Simulation summary

Formula; Space group; Case; Functional; Remark; Result; measured
tetragonal Cs2NpI2Br4; I4/mmm; -; r2SCAN+rVV10; -; "hole mass (in the ab plane) 3.1 m_e; hole mass (along c) 2.9 m_e"; -
orthorhombic SrNiC2; Amm2; holes in the valence band; HSE06 + SOC; -; highest power factor over relaxation time (with a coefficient of at least 100 microvolt per K, 300 K) 5.7 ×10¹⁰ W/(m K² s); -
cubic Cu6NiGeS8; F-43m; -; HSE06; -; calculated band gap 0.00 eV; -
monoclinic manganese sulfite; P2_1/c; -; r2SCAN+U; -; "log moment slope with log volume 0.04; hydrostatic bulk modulus 36.3 GPa"; -
trigonal ordered W0.5Mo0.5S0.25Se1.75; P3m1; -; rVV10; -; lowest optical phonon at the zone centre (negative if imaginary) 14.50 cm⁻¹; -
monoclinic K2Sn2S5; C2/c; -; LDA; -; volume 24.8 Å³/atom; -
spinel AgIn5S8; -; Sn-on-In substitution, at (0.63, 0.63, 0.63), Wyckoff 16e, for the growth condition that minimizes the defect's E_f; r2SCAN with HSE06 band edges; -; "formation energy with Fermi level at valence band top (charge +1) -1.00 eV; formation energy with Fermi level at valence band top (charge 0) -0.06 eV"; -
monoclinic Mg2V4O9; C2/c; -; HSE06; -; calculated band gap 1.10 eV; -
Ba4N2BrCl; R-3m; -; r2SCAN+rVV10; -; "cohesive energy 4.24 eV/atom; density 5.13 g/cm³"; -
tetragonal HfNb4N5 (100); I4/m; slab thickness = 7.0 Å; PBEsol; -; work function 3.36 eV; -
orthorhombic GdRuGe; Pnma; -; r²SCAN; -; "states at the Fermi level per eV per atom of its element (Gd 5d) 0.51; states at the Fermi level per eV per atom of its element (Gd 4f) 0.040; states at the Fermi level per eV per atom of its element (Ru 4d) 0.71; states at the Fermi level per eV per atom of its element (Ge 4s) 0.022; states at the Fermi level per eV per atom of its element (Ge 4p) 0.40"; -
monoclinic CuCdAlS3; Cm; +1% isotropic strain within the (001) plane; r²SCAN; -; calculated smallest direct gap 1.068 eV; -
monoclinic Rb2NpBr4F2; C2/m; -; r2SCAN+rVV10; -; "energy above hull 35 meV/atom; cohesive energy 4.05 eV/atom; density 4.76 g/cm³; formation energy with spin-orbit coupling -2.457 eV/atom"; -
monoclinic C3H3NOS2; P2_1/c; -; r2SCAN+rVV10; -; "electrons per atom (filled shells, C 2p) 2.3; band centre from the valence band top (filled shells, C 2p) -5.81 eV; electrons per atom (filled shells, H 1s) 0.6; band centre from the valence band top (filled shells, H 1s) -6.68 eV; electrons per atom (filled shells, O 2p) 4.6; band centre from the valence band top (filled shells, O 2p) -3.96 eV"; -
orthorhombic perovskite yttrium scandate; -; Y interstitial; HSE06; -; "transition level above valence band (-1/-2) 5.77 eV; transition level below conduction band (-1/-2) 0.56 eV"; -
diamond-cubic germanium; Fd-3m; substitutional B dopant; DD-RSH-CAM; -; "transition level above valence band (0/-1) 0.01 eV; transition level below conduction band (0/-1) 0.68 eV"; "Ge (Fd-3m): defect level above the valence band = 0.0104 eV (for B, acceptor, Ge site); Ge (diamond, Fd-3m): defect level above the valence band = 0.0104 eV (for B, acceptor)"
LiOsBr6; R-3m; at 1 GPa; MACE-MPA-0 (machine-learned potential); -; volume 32.7 Å³/atom; -
trigonal AlAsSiSe; P3m1; -; optB88-vdW; -; "hole mass (harmonic mean over directions) 0.324 m_e; shear modulus (Hill average) 20.26 GPa; Young's modulus (Hill average) 50.55 GPa; elastic constant C11 114.1 GPa; elastic constant C12 25.08 GPa"; -
orthorhombic BaSrCdLaTe4; Imma; ordered Imma structure with 50% unlike-atom pairs; HSE06; doubtful: it includes the strain energy of another functional's geometry; formation energy -1.49 eV/atom; -
monoclinic Nb2NiGe2 (100); C2/m; slab thickness = 17.1 Å; HSE06; -; calculated band gap 0.00 eV; -
monoclinic LiVF4; P2/c; -; r2SCAN+U; -; "energy above hull 9 meV/atom; density 3.47 g/cm³"; -
Ti2CCl2/monolayer Bi2Se3 junction; -; -; r2SCAN+rVV10; -; "unrelaxed work of separation 0.247 J/m²; spacing 3.369 Å; work function of the contact 4.448 eV; change of vacuum level on adding the sheet 0.347 eV"; -
monoclinic Mn5CrO8; C2/m; at T = 600 K; r2SCAN+U; -; "frequency below which heat is carried (50%) 76 cm-1; frequency below which heat is carried (90%) 228 cm-1"; -
trigonal HfZrVSe6; P3m1; -; LAK; -; calculated band gap 0.00 eV; -
orthorhombic La5Sc3; Cmmm; -; r²SCAN; -; "electrons per atom (filled shells, La 5d) 2.6; band centre from the Fermi level (filled shells, La 5d) -0.96 eV; electrons per atom (filled shells, La 4f) 0.1; electrons per atom (filled shells, Sc 3d) 1.6; band centre from the Fermi level (filled shells, Sc 3d) -0.66 eV"; -
monoclinic Cs2ZrCl8; C2/m; -; r2SCAN+rVV10; -; "energy above hull 50 meV/atom; cohesive energy 3.59 eV/atom; density 2.95 g/cm³"; -
tetragonal V3W4Cr; P4/mmm; -; r²SCAN; -; volume 14.2 Å³/atom; -
rhombohedral La2N; R-3m; -; r2SCAN+rVV10; -; "plasma frequency 1.95 eV; rms Fermi velocity 3.64 ×10⁵ m/s; resistivity times mean free path 49.1 ×10⁻¹⁶ Ω m²; lowest plasma frequency 1.64 eV; highest plasma frequency 2.08 eV; resistivity times mean free path along best axis 43.3 ×10⁻¹⁶ Ω m²"; -
RbNa2PuI6; R3; -; r2SCAN+U; -; "nearest neighbours (Pu–I) 3.12 Å; nearest neighbours (Na–I) 3.18 Å; nearest neighbours (Rb–I) 3.56 Å"; -
HfIr/HfO2 stack; -; -; r2SCAN with HSE06 band edges; "a learned potential made the glass; doubtful"; hole barrier 4.075 eV; -
monoclinic AuGeAs; C2; Si-on-As substitution, at the chemical potential limit most favorable to the defect; r2SCAN with HSE06 band edges; -; "formation energy with Fermi level at valence band top (charge 0) 0.60 eV; formation energy with Fermi level at valence band top (charge -1) 0.61 eV"; -
orthorhombic Sr3Mo2O7; Immm; -; r2SCAN+U; -; volume 13.7 Å³/atom; -